DFT results

Calculations on monoclinic Hf$_{2}$TiNi$_{2}$Pd$_{2}$As$_{4}$ [Pm] with DFT (r2SCAN) yield a ΔE$_{hull}$ of 37 meV/atom, a cohesive energy per atom of 4.99 eV atom⁻¹, a DOS at the Fermi level of 0.18 per eV per atom, a bare Sommerfeld coefficient of 4.5 mJ/(mol K²), a density of 9.53 g cm⁻³ and a formation energy with SOC of -0.773 eV atom⁻¹.
With r2SCAN+rVV10, we obtain for non-crystalline GeO$_{2}$-PbO-Al$_{2}$O$_{3}$ (38.7 mol% PbO and 7.5 mol% Al$_{2}$O$_{3}$, balance GeO$_{2}$) (remark: a learned potential made the glass) a phonon entropy at 300 K of 2.83 k_B per atom and a ZPVE of 68.7 meV/atom.
With DFT (r2SCAN), we obtain for orthorhombic Sc$_{5}$ZrAl$_{6}$ [Immm] a ΔE$_{hull}$ of 39 meV/atom, a cohesive energy per atom of 4.40 eV atom⁻¹, a DOS at the Fermi level of 0.46 per eV per atom, a bare Sommerfeld coefficient of 13.0 mJ/(mol K²) and a density of 3.46 g cm⁻³.
With PBEsol+DMFT, we obtain for rhombohedral Ti$_{2}$CoNiSi$_{2}$ [R3m] (under biaxial strain of +3% in the (0001) plane) an electronic specific heat coefficient of 12.102 mJ/(mol K²).
With PBEsol+DMFT, we obtain for a (100) film of CuBiO3 (about 10 Å thick (on the ordered crystal's own axes)) an electronic specific heat coefficient of 7.425 mJ/(mol K²).
Calculations on Ru2CuZn9 [P4/mmm] with DFT (r2SCAN) yield a ΔE$_{hull}$ of 34 meV/atom, a cohesive energy per atom of 2.60 eV atom⁻¹, a DOS at the Fermi level of 0.38 per eV per atom, a bare Sommerfeld coefficient of 10.8 mJ/(mol K²) and a density of 8.84 g cm⁻³.
Calculations on tetragonal Ca$_{2}$CoZnC [P4/mmm] with DFT (r2SCAN) yield a ΔE$_{hull}$ of 122 meV/atom, a cohesive energy per atom of 3.67 eV atom⁻¹, a DOS at the Fermi level of 0.46 per eV per atom, a bare Sommerfeld coefficient of 5.45 mJ/(mol K²) and a density of 3.82 g cm⁻³.
Calculations on tetragonal TiMn$_{3}$Pt$_{12}$ [P4/mmm] with DFT (r2SCAN) yield a ΔE$_{hull}$ of 3 meV/atom, a cohesive energy per atom of 5.79 eV atom⁻¹, a DOS at the Fermi level of 0.72 per eV per atom, a bare Sommerfeld coefficient of 27.2 mJ/(mol K²), a density of 17.7 g cm⁻³ and a formation energy with SOC of -0.607 eV atom⁻¹.
Calculations on Zr3Ti2Bi3 [P63/mcm] with DFT (r2SCAN) yield a ΔE$_{hull}$ of 74 meV/atom, a cohesive energy per atom of 4.48 eV atom⁻¹, a DOS at the Fermi level of 0.87 per eV per atom, a bare Sommerfeld coefficient of 16.48 mJ/(mol K²), a density of 9.35 g cm⁻³ and a formation energy with SOC of -0.283 eV atom⁻¹.
With PBEsol+DMFT, we obtain for Pd4AuIn [C2/m] (at 9 GPa) an electronic specific heat coefficient of 4.500 mJ/(mol K²).
Calculations on YbGa4 [I4/mmm] with DFT (r2SCAN) yield a ΔE$_{hull}$ of 0.0 meV/atom, a cohesive energy per atom of 3.10 eV atom⁻¹, a DOS at the Fermi level of 0.26 per eV per atom, a bare Sommerfeld coefficient of 3.10 mJ/(mol K²), a density of 7.75 g cm⁻³ and a formation energy with SOC of -0.416 eV atom⁻¹.
With r2SCAN+rVV10, we obtain for non-crystalline ZnO-In$_{2}$O$_{3}$-SnO$_{2}$-Ga$_{2}$O$_{3}$ (18.6 mol% SnO$_{2}$, 16.1 mol% In$_{2}$O$_{3}$ and 8.1 mol% Ga$_{2}$O$_{3}$, balance ZnO) (remark: a learned potential made the glass) a phonon entropy at 300 K of 2.63 k_B per atom and a ZPVE of 61.8 meV/atom.
With DFT (r2SCAN), we obtain for rhombohedral Ca$_{4}$Mg$_{3}$ [R$\bar{3}$] a ΔE$_{hull}$ of 35 meV/atom, a cohesive energy per atom of 1.97 eV atom⁻¹, a DOS at the Fermi level of 0.92 per eV per atom, a bare Sommerfeld coefficient of 15.12 mJ/(mol K²) and a density of 1.68 g cm⁻³.
Calculations on cubic AgIn$_{5}$O$_{8}$ [F$\bar{4}$3m] with DFT (r2SCAN) yield a ΔE$_{hull}$ of 113 meV/atom, a cohesive energy per atom of 4.25 eV atom⁻¹, a DOS at the Fermi level of 0.14 per eV per atom, a bare Sommerfeld coefficient of 4.5 mJ/(mol K²) and a density of 6.92 g cm⁻³.
With PBEsol+DMFT, we obtain for rhombohedral Mo$_{2}$GaC [R$\bar{3}$m] an electronic specific heat coefficient of 10.828 mJ/(mol K²).
With DFT (r2SCAN), we obtain for cubic BaCaMgGa [F$\bar{4}$3m] a ΔE$_{hull}$ of 116 meV/atom, a cohesive energy per atom of 2.37 eV atom⁻¹, a DOS at the Fermi level of 0.78 per eV per atom, a bare Sommerfeld coefficient of 7.36 mJ/(mol K²) and a density of 3.51 g cm⁻³.